DFT results

Within r²SCAN+rVV10, MnBa$_{2}$Te$_{2}$F$_{2}$ in #115 is found to have an electron DOS mass m$_{de}$ of 1.0 m_0, a N$_{C}$ (300 K) of 2.7e+19 per cm³, an energy of the next same-spin conduction band above the lowest conduction band of 0.14 eV, a hole effective mass m$_{h}$* of 1.7 m_0, a hole DOS effective mass of 2.9 m_0 and an effective DOS N$_{v}$ (T = 300 K) of 1.3e+20 per cm³.
The $\mathrm{Vac_{Ba}}$ defect in Ba$_{2}$BN$_{2}$F in #62 (site 4c at 0.18 0.25 0.51, in the growth that favours it most) was studied in r²SCAN with HSE06 band edges, where its formation energy (E$_{F}$ = E$_{g}$/2) equals 3.02 eV.
Pd$_{5}$Ni$_{3}$ in #229 (double counting: fixed, bands: r2scan, kelvin: 600) was studied in r²SCAN+DMFT at 600 K with a fixed double counting, paramagnetic, where its DMFT bandgap E$_{g}$ in the PM phase equals 0.0 eV, its max. long-lived local moment m$_{z}$ (DMFT, PM phase) equals 0.56 Bohr magnetons and its maximum DMFT instantaneous local moment √⟨m_z²⟩ equals 1.05 Bohr magnetons.
wolframite-type MgWO4 in P2/c (-0.5% uniaxial strain along [010]) was studied in SCAN (remark: doubtful), where its harmonic mean of the directional hole effective masses equals 3.865 m_0.
Er$_{3}$AsS$_{2}$ in #164 was studied in r2SCAN meta-GGA, where its E$_{f}$ equals -2.11 eV atom⁻¹.
Within HSE06+SOC, the interface of Zn$_{0.0625}$Cd$_{0.9375}$Se with Hg$_{0.4375}$Cd$_{0.5}$Mg$_{0.0625}$Se on a (001) Zn$_{0.125}$Cd$_{0.875}$Se substrate is found to have a conduction band offset ΔE$_{c}$ (positive if lower in Zn$_{0.0625}$Cd$_{0.9375}$Se) of -0.486 eV, a valence band offset ΔE$_{v}$ (positive if lower in Hg$_{0.4375}$Cd$_{0.5}$Mg$_{0.0625}$Se) of -0.221 eV, a calculated E$_{g}$(Zn$_{0.0625}$Cd$_{0.9375}$Se) of 1.41 eV and a calculated E$_{g}$(Hg$_{0.4375}$Cd$_{0.5}$Mg$_{0.0625}$Se) of 0.701 eV.
Ga$_{3}$Pd$_{2}$Zr$_{2}$ in #12 was studied in r2SCAN meta-GGA, where its DOS at E$_{F}$ equals 0.38 per eV per atom.
a Bi$_{2}$SrBaLi$_{2}$(11-20) slab in #164 (4.9 Å film) was studied in HSE12s, where its calculated E$_{g}$ (direct) equals 0.925 eV.
VO$_{2}$ in #15 was studied in r²SCAN+U (remark: without LO-TO splitting), where its highest-frequency Γ mode without LO–TO splitting equals 806 cm^-1. Experimentally, VO2 (low-temperature phase, P21/c) has a highest zone-centre phonon of 710 cm⁻¹ (infrared-active, E perpendicular to a_m, infrared spectroscopy).
Cs$_{3}$HSe$_{2}$O$_{8}$ in #11 was studied in r2SCAN meta-GGA, where its NN H–O separation equals 1.04 angstrom, its NN Se–O separation equals 1.62 angstrom and its NN Cs–O separation equals 3.06 angstrom.
GaMg$_{2}$PN$_{4}$ in #31 was studied in r2SCAN meta-GGA, where its NLO coefficient d$_{powder}$ equals 1.25 pm/V, its largest nonlinear optical coefficient d with fundamental and second harmonic polarised in the same direction equals 1.79 pm/V and its Miller's delta equals 0.033 pm/V.
The $\mathrm{Cu_{Hf}}$ defect in a-Al$_{2}$HfO$_{5}$ (mean over sites) was studied in HSE06 hybrid DFT (remark: this method missed its lab check; a learned potential made the glass), where its vertical charge transition level above the VBM, charge 0 to -1 equals 2.51 eV, its unrelaxed charge transition level, energy below E$_{CBM}$, 0 → -1 in the 0 geometry equals 3.27 eV, its vertical charge transition level above the VBM, charge -1 to -2 equals 3.19 eV, its unrelaxed charge transition level, energy below E$_{CBM}$, -1 → -2 in the -1 geometry equals 2.55 eV, its vertical charge transition level above the VBM, charge -2 to -1 equals 0.74 eV and its unrelaxed charge transition level, energy below E$_{CBM}$, -2 → -1 in the -2 geometry equals 4.99 eV.
Within r2SCAN meta-GGA, ZnCuSe$_{2}$ in #31 is found to have an ω$_{p}$ of 3.15 eV, a Fermi-surface rms average of v$_{F}$ of 3.50 ×10⁵ m/s, a figure of merit ρ$_{0λ}$ of 19.4 ×10⁻¹⁶ Ω m², a minimum plasma frequency of 2.73 eV, a largest principal value of ω$_{p}$ of 3.73 eV and a product of resistivity and electron mean free path along the most favourable axis of 14.3 ×10⁻¹⁶ Ω m².
Within HSE06 hybrid DFT, SnCo$_{2}$La$_{2}$ in #166 is found to have a volume of 29.0 A^3/atom.
a BaC$_{4}$O$_{4}$(112) slab in #140 (top layer O, then CO$_{2}$, from the bulk band edges) was studied in HSE06 hybrid DFT, where its E$_{vac}$ − E$_{CBM}$ equals 2.38 eV.
AgRu$_{2}$La$_{4}$ in #1 was studied in r2SCAN meta-GGA, where its La 5d PDOS at E$_{F}$ (states/eV/La atom) equals 0.80, its La 4f PDOS at E$_{F}$ (states/eV/La atom) equals 0.069, its Ru 4d PDOS at E$_{F}$ (states/eV/Ru atom) equals 0.37 and its Ag 4d PDOS at E$_{F}$ (states/eV/Ag atom) equals 0.039.
Within HSE06+SOC, electrons in YSe2 in P21/c is found to have a peak relaxation-time-normalized power factor at room temperature of 3.0 ×10¹⁰ W/(m K² s), a peak relaxation-time-normalized power factor at 600 K of 8.6 ×10¹⁰ W/(m K² s) and a peak relaxation-time-normalized power factor at 900 K of 22 ×10¹⁰ W/(m K² s).
Within r2SCAN meta-GGA, CrKSe$_{2}$ in #160 is found to have an electron effective mass of 0.52 m_0.
Within HSE06+SOC, CB electrons in TiCa$_{2}$SiO$_{6}$ in #225 is found to have a peak relaxation-time-normalized power factor at room temperature of 21 ×10¹⁰ W/(m K² s), a peak relaxation-time-normalized power factor at 600 K of 57 ×10¹⁰ W/(m K² s) and a peak relaxation-time-normalized power factor at 900 K of 79 ×10¹⁰ W/(m K² s).
SnIr$_{4}$La$_{2}$Ge$_{3}$ in #115 was studied in r2SCAN meta-GGA, where its unscreened plasma energy of the conduction electrons equals 3.78 eV, its lowest principal unscreened plasma frequency equals 2.30 eV, its lowest bulk plasmon energy equals 15.85 eV, its solar absorptance of an opaque sample equals 46 %, its luminous transmittance of a 10 nm thick film equals 28 % and its hyperbolic window width equals 0.13 eV.
Within r2SCAN meta-GGA, Co$_{2}$Hf$_{5}$ in #15 is found to have an ω$_{p}$ of 1.90 eV, a Fermi-surface rms average of v$_{F}$ of 1.81 ×10⁵ m/s, a figure of merit ρ$_{0λ}$ of 27.3 ×10⁻¹⁶ Ω m², a minimum plasma frequency of 1.36 eV, a largest principal value of ω$_{p}$ of 2.37 eV and a product of resistivity and electron mean free path along the most favourable axis of 19.0 ×10⁻¹⁶ Ω m².
Within HSE06 hybrid DFT, IrSr$_{2}$NaO$_{6}$ in #14 is found to have a calculated band-gap energy of 1.21 eV.
Pb$_{2}$RbCsAs$_{2}$ in #156 was studied in r²SCAN+rVV10 shifted to the HSE06 gap, where its calculated absorption onset energy minus bandgap equals 0.17 eV, its direct absorption onset at α = 10 μm⁻¹ equals 1.65 eV, its linear absorption coefficient (direct transitions, 589 nm) equals 23 per μm and its ideal solar conversion efficiency of a 0.5 micron thick PV cell without phonon-assisted absorption equals 19.6 %.
sulvanite NbCu$_{3}$Te$_{4}$ was studied in r²SCAN and r²SCAN+rVV10, where its total (electronic + ionic) dielectric constant equals 9.8.
Y$_{2}$SiTe in #166 was studied in Boltzmann equation in r²SCAN, where its relative coherence contribution to the lattice thermal conductivity at room temperature (BTE, r2SCAN) equals 0.45 % and its mean ratio of phonon line width to phonon frequency at room temperature (DFT-BTE, r2SCAN) equals 0.51 %.
Within r2SCAN meta-GGA, Ba$_{2}$GeO$_{2}$S$_{2}$ in #11 is found to have a Pugh ratio (K/G) of 1.98, a longitudinal wave velocity of 3.99 km/s, a shear wave velocity of 2.19 km/s, a Debye sound velocity v$_{D}$ of 2.44 km/s, a θ$_{Debye}$ of 258 K and a κ$_{ph}$,min of 0.58 W/(m K).
InSiTe$_{3}$ in #162 was studied in r2SCAN meta-GGA, where its temperature coefficient of the conduction band edge at room temperature (fixed lattice) equals -0.08 meV/K, its conduction band edge shift due to zero-point motion in a fixed cell equals -17 meV and its phonon-induced CBM shift at room temperature in a fixed cell equals -35 meV.
Within r²SCAN+U, PaFeRbO$_{5}$ in #15 is found to have a T$_{N}$ of 34 K, a mean-field ordering temperature of 59 K, a paramagnetic Curie temperature θ$_{p}$ of 25 K, a magnon bandwidth of 13 meV, a maximum spin wave speed c$_{max}$ of 2.2 km/s and a min. magnon speed of 1.0 km/s.
Within r2SCAN meta-GGA, a random alloy of Sc1.5Zr1.5Fe2Si3 in Cmcm is found to have an E$_{f}$ of -0.70 eV atom⁻¹.
Within DFT (PBEsol), HfSr$_{2}$O$_{4}$ in #55 (+1.5% biaxial strain in the (001) plane) is found to have a softest optical mode frequency at q = 0 (negative if unstable) of 59.27 cm^-1.
Sc$_{6}$ZnS$_{5}$ in #12 was studied in r2SCAN meta-GGA, where its K$_{0}$ equals 95 GPa.
Within HSE06 hybrid DFT, Mo on Ta's site in TaI2Cl3 in P-1 is found to have a donor ionization energy (+/0) of 2.30 eV, an acceptor ionization energy (0/-) of 1.39 eV and a (0/-) thermodynamic transition level below the conduction band edge of 1.05 eV.